Computed values

We ran PBEsol on W3Fe5 [P4/mmm] and found that its unit-cell volume is 100.8 Å³ and its number of atoms in the cell is 8. We ran vdW-DF3-opt2 on Bi4Ge3O12 [I-43d] and found that its unit-cell volume is 1169 Å³ and its number of formula units Z is 4. When La2PdCu [P4/mmm] is calculated with PBEsol, the unit-cell volume (Z = 1) is 93.35 Å³. We ran r2SCAN+rVV10 on ZnCuAgGeTe4 [I-4] and found that its unit-cell volume is 453.8 Å³, its number of formula units Z is 2 and its volume per atom is 28.36 Å³. We ran r2SCAN+rVV10 on Mo11OsHf6O48 [Cm] and found that its unit-cell volume is 1979 Å³, its number of atoms in the cell is 132 and its volume per atom is 14.99 Å³. When K2NaLaF6 [P4/mcc] is calculated with PET-MAD-S 1.6 (machine-learned potential), the unit-cell volume (20 atoms) is 355.8 Å³ and the volume per atom is 17.79 Å³. We ran PBEsol on Al2NiRh4Cr [P4/mmm] and found that its unit-cell volume is 103.5 Å³ and its number of formula units Z is 1. We ran r²SCAN on PbHf12CaGe4C6 [P-6] and found that its unit-cell volume is 400.8 Å³ and its number of formula units Z is 1.